{"formula": "tetragonal Ga2GeTe", "sg": "I-42d", "xc": "HSE06", "calculated VBM–CBM gap [eV]": 1.13}
{"formula": "monoclinic Li5YO4", "sg": "P2/m", "xc": "r²SCAN", "number of electrons in occupied 4d states per Y atom": 1.3, "Y 4d-band center vs. VBM (occupied states) [eV]": -2.09, "number of electrons in occupied 2p states per O atom": 5.3, "O 2p-band center vs. VBM (occupied states) [eV]": -1.34}
{"formula": "tetragonal Sr2CaGe2", "sg": "P4/mbm", "xc": "r²SCAN", "minimum Ge–Ge interatomic distance [angstrom]": 2.56, "nearest-neighbour bond length d(Ca–Ge) [angstrom]": 3.25, "nearest-neighbour bond length d(Sr–Ge) [angstrom]": 3.33}
{"formula": "rhombohedral Ca2LaNi6Pt3", "sg": "R-3m", "xc": "r2SCAN with spin–orbit coupling", "m_L(Ni) with spins along the c direction [μB]": 0.033}
{"formula": "monoclinic Mg7Si4O14(OH)2", "sg": "C2", "xc": "PBE", "isotropic shear modulus [GPa]": 82.7, "tensile modulus (isotropic) [GPa]": 204, "isotropic Poisson's ratio": 0.235}
{"formula": "anti-CdI2-type Ti2O", "case": "dilute-limit Fe incorporation", "xc": "r²SCAN", "remark": "it replaces Ti", "dissolution enthalpy under solute-saturated conditions [eV]": 1.83, "volume change [Å³ per solute atom]": -1.2, "solute magnetic moment [μB]": 3.1}
{"formula": "tetragonal Cu4Sb", "sg": "I4/m", "xc": "r²SCAN", "ε_2 at 3 eV excluding the intraband (Drude) term": 11, "ε_2 at 5 eV excluding the intraband (Drude) term": 8.0}
{"formula": "orthorhombic CsErZnSe3", "sg": "Cmcm", "case": "at T = 300 K", "xc": "r2SCAN+rVV10", "lattice contribution to the thermal conductivity parallel to a [W m⁻¹ K⁻¹]": 2.7, "κ_ph ∥ b [W m⁻¹ K⁻¹]": 0.71, "phonon thermal conductivity parallel to c [W m⁻¹ K⁻¹]": 1.5}
{"formula": "tetragonal Co6LiZnGa4", "sg": "I4/mmm", "case": "under biaxial strain of +0.5% in the (100) plane", "xc": "SevenNet-l3i5 (machine-learned potential)", "strain energy [meV per atom]": 0.489, "avg. in-plane stress (+ = tension) [GPa]": 1.291}
{"formula": "rhombohedral MgS (01-12)", "sg": "R3m", "case": "outermost layer half a plane of S, subsurface Mg, S and Mg, from the bulk band edges", "xc": "HSE06", "surface ionization potential [eV]": 7.13}
{"formula": "HfWN2", "sg": "P-6m2", "xc": "r²SCAN", "net spin moment [μB/atom]": 0.00}
{"formula": "rhombohedral La8Ir3", "sg": "R-3", "xc": "r²SCAN", "electronic density of states at the Fermi level N(E_F) [per eV per atom]": 1.06}
{"formula": "orthorhombic Rb3InSb2", "sg": "Ibam", "xc": "r2SCAN+rVV10 shifted to the HSE06 gap", "calculated optical absorption onset relative to E_g [eV]": 0.17, "energy at which direct absorption first reaches 10 per micrometre [eV]": 1.75, "α at 589 nm (direct transitions only) [per μm]": 13, "theoretical maximum power conversion efficiency of a 0.5 μm thick solar cell from direct absorption [%]": 28.0}
{"formula": "tetragonal AgInGeS4", "sg": "I-4", "xc": "r²SCAN", "number of electrons in occupied 4d states per Ag atom": 9.8, "Ag 4d-band center vs. VBM (occupied states) [eV]": -2.65, "number of electrons in occupied 5s states per In atom": 1.0, "In 5s-band center vs. VBM (occupied states) [eV]": -6.35, "number of electrons in occupied 5p states per In atom": 1.5, "number of electrons in occupied 4s states per Ge atom": 1.2}
{"formula": "tetragonal Cu2BeSiTe4", "sg": "I-4", "xc": "r2SCANh", "ΔH_f [eV per atom]": -0.26}
{"formula": "L10 FePt", "sg": "P4/mmm", "xc": "r²SCAN", "α_V/3 at 300 K [ppm/K]": 11.6, "linear thermal expansivity α averaged over the range 300–1000 K [ppm/K]": 12.1, "coefficient of thermal expansion at 300 K in the full quasiharmonic approximation [ppm/K]": 12.8, "electronic contribution to the CTE [ppm/K]": 0.1, "average Gruneisen parameter at 300 K": 2.57, "thermal pressure slope α_V·K_T at 300 K [MPa/K]": 7.4}
{"formula": "monoclinic FrVS2", "sg": "C2/c", "xc": "r2SCAN+rVV10", "ΔH_f [eV per atom]": -1.31}
{"formula": "orthorhombic Ba2NiAs2", "sg": "Cmcm", "xc": "r²SCAN", "calculated density [g/cm³]": 5.90, "energy above the convex hull of competing phases [meV per atom]": 131, "E_coh [eV per atom]": 3.83, "density of states at the Fermi level [per eV per atom]": 0.37}
{"formula": "monoclinic Sc8Au6CdIn", "sg": "C2/m", "xc": "r²SCAN", "cell volume per atom [Å3/atom]": 20.1}
{"formula": "orthorhombic HfPdNiCu", "sg": "Pmmm", "xc": "r2SCAN+rVV10", "ΔH_f [eV per atom]": -0.35}
{"formula": "hexagonal Ca3Ag", "sg": "P-6m2", "xc": "HSE06", "cell volume per atom [Å3/atom]": 37.2}
{"formula": "tetragonal YbCuSb2", "sg": "P4/nmm", "xc": "r²SCAN", "shear modulus μ [GPa]": 27.1, "modulus of elasticity [GPa]": 70.7, "Poisson coefficient": 0.30, "calculated density [g/cm³]": 8.75, "bulk modulus under hydrostatic loading [GPa]": 59.1, "Ranganathan–Ostoja-Starzewski anisotropy index": 0.82}
{"formula": "rhombohedral CdAl4P4Se", "sg": "R3m", "case": "at T = 600 K", "xc": "r²SCAN", "median velocity of phonons carrying heat along the best-conducting direction [km s⁻¹]": 2.5, "κ-weighted median phonon lifetime for transport along the most conductive direction [ps]": 5.5}
{"formula": "orthorhombic V4Mn3Fe", "sg": "Pmmm", "xc": "r²SCAN", "cell volume per atom [Å3/atom]": 13.3}
{"formula": "orthorhombic YScO3", "sg": "Ibca", "xc": "r²SCAN", "gravimetric heat capacity (T = 300 K) [J/g·K]": 0.548}
{"formula": "Cmc2_1 Ag5SbS4(110)/R-3m GeSb2Te4(0001) interface", "xc": "r2SCAN+rVV10 with HSE06 band edges", "valence band offset ΔE_v (positive if lower in the substrate) [eV]": -1.33}
{"formula": "tetragonal FeIr6Zn", "sg": "P4/mmm", "xc": "r²SCAN", "total DOS at the Fermi energy calculated with SOC [per eV per atom]": 0.85, "cohesive energy with SOC [eV per atom]": 5.59}
{"formula": "I4/mmm NbGa3(001)/P2_1/c Ca3WO6(010) interface", "xc": "r2SCAN+rVV10", "remark": "this method failed a lab check: work of separation", "W_sep [J/m2]": 1.24}
{"formula": "orthorhombic NiCuAl", "sg": "Cmcm", "xc": "r²SCAN", "incompressibility [GPa]": 170}
{"formula": "hexagonal NbSi2", "sg": "P6/mmm", "xc": "PBEsol", "remark": "doubtful", "electronic density of states near the Fermi level (within about 0.2 eV) [states/eV per atom]": 0.605, "average v_F [10⁵ m/s]": 6.564}
{"formula": "Ca4Ta6O19", "sg": "I23", "case": "electrons", "xc": "r2SCAN with spin–orbit coupling", "thermoelectric power at 900 K and a carrier density of 1e+18 cm⁻³ [uV/K]": -588, "thermoelectric power at 900 K and a carrier density of 1e+19 cm⁻³ [uV/K]": -391, "thermoelectric power at 900 K and a carrier density of 1e+20 cm⁻³ [uV/K]": -202, "thermoelectric power at 900 K and a carrier density of 1e+21 cm⁻³ [uV/K]": -58}
{"formula": "orthorhombic Si2(CN2)N2", "sg": "Aea2", "case": "titanium dopant on a carbon site", "xc": "r2SCAN with HSE06 band edges", "ZPL energy for electron capture by the +1 charge state [eV]": 4.14, "d_FC (electron capture, initial charge state +1) [eV]": 1.06, "mean phonon energy ħω for electron capture at q = +1 [meV]": 66, "classical barrier for electron capture by multiphonon emission at a center of charge +1 [eV]": 2.24, "emission peak energy for radiative electron capture in charge state +1 [eV]": 3.08, "photoluminescence linewidth at 300 K for recombination of a conduction-band electron with the defect in charge state +1 [eV]": 0.67}